Computed values

compound  symmetry  functional  result
In2Al4P5Sb  P3m1, #156  PET-OMAD-S (machine-learned potential)  polycrystalline shear modulus in the Voigt-Reuss-Hill approximation 32.60 GPa; VRH Young's modulus 84.65 GPa; elastic constant C11 117.8 GPa; elastic constant C12 49.25 GPa; elastic constant C13 39.95 GPa; elastic constant C33 135.6 GPa
BaSrAg2P2  P-3m1, #164  N12  polycrystalline shear modulus in the Voigt-Reuss-Hill approximation 38.62 GPa; VRH Young's modulus 95.43 GPa; elastic constant C11 139.2 GPa; elastic constant C12 45.91 GPa; elastic constant C13 30.83 GPa
Na2Li2ZrS3O  Cm  MACE-MPA-0+D3(BJ) (machine-learned potential)  polycrystalline shear modulus in the Voigt-Reuss-Hill approximation 26.19 GPa; VRH Young's modulus 65.83 GPa; maximum phonon frequency at Γ (simulation cell) 453.4 cm^-1; Voigt-Reuss-Hill Poisson ratio ν_VRH 0.257; speed of sound (longitudinal, polycrystalline) 5.304 km/s; transverse wave speed c_T in a polycrystalline solid 3.035 km/s
Zr4Cd  I4/mmm  MACE-MPA-0 (machine-learned potential)  polycrystalline shear modulus in the Voigt-Reuss-Hill approximation 28.60 GPa; VRH Young's modulus 77.19 GPa; elastic constant C11 134.2 GPa; elastic constant C12 44.05 GPa; elastic constant C13 77.31 GPa; elastic constant C33 102.2 GPa
Nb2RhSi2  P4/mbm, #127  PET-OMat-S (machine-learned potential)  polycrystalline shear modulus in the Voigt-Reuss-Hill approximation 106.4 GPa; VRH Young's modulus 269.0 GPa; elastic constant C11 323.2 GPa; elastic constant C12 115.7 GPa; elastic constant C13 148.7 GPa; elastic constant C33 244.8 GPa
C2H6Cl2SO  P2_1, #4  rVV10  polycrystalline shear modulus in the Voigt-Reuss-Hill approximation 5.38 GPa; VRH Young's modulus 13.97 GPa; Voigt-Reuss-Hill Poisson ratio ν_VRH 0.299
NaRhS2  R-3m, #166  PET-MAD-S 1.6 (machine-learned potential)  polycrystalline shear modulus in the Voigt-Reuss-Hill approximation 39.37 GPa; VRH Young's modulus 99.94 GPa; elastic constant C11 158.0 GPa; elastic constant C12 50.95 GPa; elastic constant C13 43.84 GPa; elastic constant C33 86.70 GPa
CoNiCu10  C2/m, #12  EAM (force field)  polycrystalline shear modulus in the Voigt-Reuss-Hill approximation 54.64 GPa; VRH Young's modulus 144.3 GPa; maximum phonon frequency at Γ (simulation cell) 287.1 cm^-1; enthalpy of mixing ΔH_mix from the C2/m end members NiCu5 and CoCu5 0.073 meV/atom; Voigt-Reuss-Hill Poisson ratio ν_VRH 0.320; speed of sound (longitudinal, polycrystalline) 4.816 km/s
Pt5NiGe3  Amm2  SevenNet-l3i5 (machine-learned potential)  polycrystalline shear modulus in the Voigt-Reuss-Hill approximation 22.17 GPa; VRH Young's modulus 63.77 GPa; Voigt-Reuss-Hill Poisson ratio ν_VRH 0.438; speed of sound (longitudinal, polycrystalline) 3.648 km/s; transverse wave speed c_T in a polycrystalline solid 1.212 km/s; Θ_D (elastic) 165.3 K
VMo2NbC4  Cmmm, #65  PET-MAD-S 1.6 (machine-learned potential)  polycrystalline shear modulus in the Voigt-Reuss-Hill approximation 128.3 GPa; VRH Young's modulus 331.3 GPa; Voigt-Reuss-Hill Poisson ratio ν_VRH 0.291; speed of sound (longitudinal, polycrystalline) 7.487 km/s; transverse wave speed c_T in a polycrystalline solid 4.063 km/s; Θ_D (elastic) 621.3 K
FeCoAs  P-62m, #189  SevenNet-0 (machine-learned potential)  polycrystalline shear modulus in the Voigt-Reuss-Hill approximation 29.34 GPa; VRH Young's modulus 79.92 GPa; elastic constant C11 141.6 GPa; elastic constant C12 86.10 GPa; elastic constant C13 70.72 GPa; elastic constant C33 132.7 GPa
Nb5Ta2  R-3m  PET-OMAD-S (machine-learned potential)  polycrystalline shear modulus in the Voigt-Reuss-Hill approximation 20.39 GPa; VRH Young's modulus 58.60 GPa; elastic constant C11 180.1 GPa; elastic constant C12 140.6 GPa; elastic constant C13 142.2 GPa; elastic constant C33 177.3 GPa